crystal	symmetry	case	method	remark	max. stable charge state [e]
HfZrO4	Pc	La on Zr's site next to Si on Hf's site, an ordered alloy	HSE06	the host may rearrange around La_Zr–Si_Hf(+2); shallow levels aren't counted	2
α-alumina	R-3c, no. 167	complex of a chlorine-for-oxygen substitution and a zirconium-for-aluminum substitution	HSE06	shallow levels aren't counted	2
beta-silicon nitride	-	complex of a carbon-for-nitrogen substitution and silicon on the nitrogen site	HSE06	the host may rearrange around C_N–Si_N(+4); C_N–Si_N(+4) may not be converged; shallow levels aren't counted	4
HfSiO4	I41/amd	B on Si's site next to P on Si's site	HSE06	shallow levels aren't counted	2